At the r2SCAN+U+rVV10 level, Tl2Cu3(AsF6)F6 [R-3m] shows a states at the Fermi level per eV per atom of its element (Tl 6s) of 0.009, a states at the Fermi level per eV per atom of its element (Tl 6p) of 0.050, a states at the Fermi level per eV per atom of its element (Cu 3d) of 1.79, a states at the Fermi level per eV per atom of its element (As 4s) of 0.006, a states at the Fermi level per eV per atom of its element (As 4p) of 0.002 and a states at the Fermi level per eV per atom of its element (F 2p) of 0.077.

At the DFT (r2SCAN) level, Mg2Ni3Ga [R-3m] shows a states at the Fermi level per eV per atom of its element (Ni 3d) of 0.44, a states at the Fermi level per eV per atom of its element (Ga 4s) of 0.039 and a states at the Fermi level per eV per atom of its element (Ga 4p) of 0.27.

At the r2SCAN+rVV10 level, Tl4PoSe5 [I4/m] shows a states at the Fermi level per eV per atom of its element (Tl 6s) of 0.33, a states at the Fermi level per eV per atom of its element (Tl 6p) of 0.11, a states at the Fermi level per eV per atom of its element (Po 6p) of 0.28 and a states at the Fermi level per eV per atom of its element (Se 4p) of 0.53.

At the DFT (r2SCAN) level, La3MgNi3 [Cmcm] shows a states at the Fermi level per eV per atom of its element (La 5d) of 0.99, a states at the Fermi level per eV per atom of its element (La 4f) of 0.095 and a states at the Fermi level per eV per atom of its element (Ni 3d) of 0.48.

At the DFT (r2SCAN) level, LaYNi2Ga2 [P-3m1] shows a states at the Fermi level per eV per atom of its element (La 5d) of 1.04, a states at the Fermi level per eV per atom of its element (La 4f) of 0.14, a states at the Fermi level per eV per atom of its element (Y 4d) of 0.83, a states at the Fermi level per eV per atom of its element (Ni 3d) of 0.69, a states at the Fermi level per eV per atom of its element (Ga 4s) of 0.025 and a states at the Fermi level per eV per atom of its element (Ga 4p) of 1.10.

According to DFT (r2SCAN), LiSrMgAu2 [I-4m2] has a states at the Fermi level per eV per atom of its element (Sr 4d) of 0.57 and a states at the Fermi level per eV per atom of its element (Au 5d) of 0.043.

According to DFT (r2SCAN), TiCoIr6 [P4/mmm] has a states at the Fermi level per eV per atom of its element (Ti 3d) of 0.43, a states at the Fermi level per eV per atom of its element (Co 3d) of 1.17 and a states at the Fermi level per eV per atom of its element (Ir 5d) of 0.67.

According to DFT (r2SCAN), Sr2CuTaS5 [Cmc2_1] has a states at the Fermi level per eV per atom of its element (Sr 4d) of 0.013, a states at the Fermi level per eV per atom of its element (Cu 3d) of 0.15, a states at the Fermi level per eV per atom of its element (Ta 5d) of 0.23 and a states at the Fermi level per eV per atom of its element (S 3p) of 0.074.

According to DFT (r2SCAN), La2Au3InGa4 [P-4m2] has a states at the Fermi level per eV per atom of its element (La 5d) of 0.63, a states at the Fermi level per eV per atom of its element (La 4f) of 0.098, a states at the Fermi level per eV per atom of its element (Au 5d) of 0.087, a states at the Fermi level per eV per atom of its element (In 5s) of 0.038, a states at the Fermi level per eV per atom of its element (In 5p) of 0.18 and a states at the Fermi level per eV per atom of its element (Ga 4s) of 0.040.

At the DFT (r2SCAN) level, NiZrSe2 [P2/m] shows a states at the Fermi level per eV per atom of its element (Ni 3d) of 0.16, a states at the Fermi level per eV per atom of its element (Zr 4d) of 0.16 and a states at the Fermi level per eV per atom of its element (Se 4p) of 0.046.

At the DFT (r2SCAN) level, LaCuZn2Ga [Imm2] shows a states at the Fermi level per eV per atom of its element (La 5d) of 1.35, a states at the Fermi level per eV per atom of its element (La 4f) of 0.10, a states at the Fermi level per eV per atom of its element (Cu 3d) of 0.14, a states at the Fermi level per eV per atom of its element (Zn 3d) of 0.016, a states at the Fermi level per eV per atom of its element (Ga 4s) of 0.033 and a states at the Fermi level per eV per atom of its element (Ga 4p) of 0.62.

At the DFT (r2SCAN) level, Ag4Zn5Ga [P4/mmm] shows a states at the Fermi level per eV per atom of its element (Ag 4d) of 0.040, a states at the Fermi level per eV per atom of its element (Zn 3d) of 0.006, a states at the Fermi level per eV per atom of its element (Ga 4s) of 0.15 and a states at the Fermi level per eV per atom of its element (Ga 4p) of 0.28.

At the DFT (r2SCAN) level, NbCoP [P2_1/m] shows a states at the Fermi level per eV per atom of its element (Nb 4d) of 0.83, a states at the Fermi level per eV per atom of its element (Co 3d) of 0.83 and a states at the Fermi level per eV per atom of its element (P 3p) of 0.085.

At the r2SCAN+rVV10 level, Y6GaTe5 [C2/m] shows a states at the Fermi level per eV per atom of its element (Y 4d) of 0.72, a states at the Fermi level per eV per atom of its element (Ga 4s) of 0.005, a states at the Fermi level per eV per atom of its element (Ga 4p) of 0.12, a states at the Fermi level per eV per atom of its element (Te 5s) of 0.004 and a states at the Fermi level per eV per atom of its element (Te 5p) of 0.070.

At the DFT (r2SCAN) level, Mg3Ni2Ge3 [Cmcm] shows a states at the Fermi level per eV per atom of its element (Ni 3d) of 0.41, a states at the Fermi level per eV per atom of its element (Ge 4s) of 0.037 and a states at the Fermi level per eV per atom of its element (Ge 4p) of 0.43.

At the DFT (r2SCAN) level, YNi4Pt8 [I4/mmm] shows a states at the Fermi level per eV per atom of its element (Y 4d) of 0.26, a states at the Fermi level per eV per atom of its element (Ni 3d) of 1.19 and a states at the Fermi level per eV per atom of its element (Pt 5d) of 0.70.

At the DFT (r2SCAN) level, Pt2AlSi [P2_1/m] shows a states at the Fermi level per eV per atom of its element (Pt 5d) of 0.18, a states at the Fermi level per eV per atom of its element (Al 3p) of 0.27 and a states at the Fermi level per eV per atom of its element (Si 3p) of 0.37.

At the DFT (r2SCAN) level, Zr5Zn4Al [P4/mmm] shows a states at the Fermi level per eV per atom of its element (Zr 4d) of 0.72, a states at the Fermi level per eV per atom of its element (Zn 3d) of 0.009 and a states at the Fermi level per eV per atom of its element (Al 3p) of 0.10.

According to DFT (r2SCAN), Ba3Mg2Ag2Au4 [P-3m1] has a states at the Fermi level per eV per atom of its element (Ba 5d) of 0.41, a states at the Fermi level per eV per atom of its element (Ag 4d) of 0.022 and a states at the Fermi level per eV per atom of its element (Au 5d) of 0.028.

At the DFT (r2SCAN) level, NaTl2 [I4/mmm] shows a states at the Fermi level per eV per atom of its element (Tl 6s) of 0.083 and a states at the Fermi level per eV per atom of its element (Tl 6p) of 0.40.

According to DFT (r2SCAN), Ca4AlSn3 [Pmm2] has a states at the Fermi level per eV per atom of its element (Ca 3d) of 0.23, a states at the Fermi level per eV per atom of its element (Al 3p) of 0.36, a states at the Fermi level per eV per atom of its element (Sn 5s) of 0.012 and a states at the Fermi level per eV per atom of its element (Sn 5p) of 0.17.

According to DFT (r2SCAN), Ta4InC3 [P63/mmc] has a states at the Fermi level per eV per atom of its element (Ta 5d) of 0.51, a states at the Fermi level per eV per atom of its element (In 5s) of 0.055, a states at the Fermi level per eV per atom of its element (In 5p) of 0.15 and a states at the Fermi level per eV per atom of its element (C 2p) of 0.095.

At the DFT (r2SCAN) level, La2FeCoSi2 [P-4m2] shows a states at the Fermi level per eV per atom of its element (La 5d) of 0.60, a states at the Fermi level per eV per atom of its element (La 4f) of 0.058, a states at the Fermi level per eV per atom of its element (Fe 3d) of 0.71, a states at the Fermi level per eV per atom of its element (Co 3d) of 0.19 and a states at the Fermi level per eV per atom of its element (Si 3p) of 0.15.

According to r2SCAN+U, FeAs2O7 [C2] has a states at the Fermi level per eV per atom of its element (Fe 3d) of 0.29, a states at the Fermi level per eV per atom of its element (As 4s) of 0.004, a states at the Fermi level per eV per atom of its element (As 4p) of 0.012 and a states at the Fermi level per eV per atom of its element (O 2p) of 0.19.

At the DFT (r2SCAN) level, Ti8WBi2 [C2/m] shows a states at the Fermi level per eV per atom of its element (Ti 3d) of 0.59, a states at the Fermi level per eV per atom of its element (W 5d) of 0.15, a states at the Fermi level per eV per atom of its element (Bi 6s) of 0.008 and a states at the Fermi level per eV per atom of its element (Bi 6p) of 0.058.

According to DFT (r2SCAN), La2PdCu3 [Pmm2] has a states at the Fermi level per eV per atom of its element (La 5d) of 1.16, a states at the Fermi level per eV per atom of its element (La 4f) of 0.11, a states at the Fermi level per eV per atom of its element (Pd 4d) of 0.14 and a states at the Fermi level per eV per atom of its element (Cu 3d) of 0.082.

According to DFT (r2SCAN), Na3Pu2ZrS6 [C2/m] has a states at the Fermi level per eV per atom of its element (Pu 6d) of 0.19, a states at the Fermi level per eV per atom of its element (Pu 5f) of 1.41, a states at the Fermi level per eV per atom of its element (Zr 4d) of 0.89 and a states at the Fermi level per eV per atom of its element (S 3p) of 0.040.

At the DFT (r2SCAN) level, ScNiPt6 [P4/mmm] shows a states at the Fermi level per eV per atom of its element (Sc 3d) of 0.30, a states at the Fermi level per eV per atom of its element (Ni 3d) of 1.06 and a states at the Fermi level per eV per atom of its element (Pt 5d) of 0.88.

At the DFT (r2SCAN) level, ScZr12Zn3 [P4/mmm] shows a states at the Fermi level per eV per atom of its element (Sc 3d) of 0.81, a states at the Fermi level per eV per atom of its element (Zr 4d) of 0.99 and a states at the Fermi level per eV per atom of its element (Zn 3d) of 0.013.

At the DFT (r2SCAN) level, MoPt3 [Pmmn] shows a states at the Fermi level per eV per atom of its element (Mo 4d) of 1.17 and a states at the Fermi level per eV per atom of its element (Pt 5d) of 0.46.

According to DFT (r2SCAN), La2Pt2Ga [Cmmm] has a states at the Fermi level per eV per atom of its element (La 5d) of 0.83, a states at the Fermi level per eV per atom of its element (La 4f) of 0.087, a states at the Fermi level per eV per atom of its element (Pt 5d) of 0.15, a states at the Fermi level per eV per atom of its element (Ga 4s) of 0.021 and a states at the Fermi level per eV per atom of its element (Ga 4p) of 0.58.

According to DFT (r2SCAN), Ta5Mo [C2/m] has a states at the Fermi level per eV per atom of its element (Ta 5d) of 0.93 and a states at the Fermi level per eV per atom of its element (Mo 4d) of 0.67.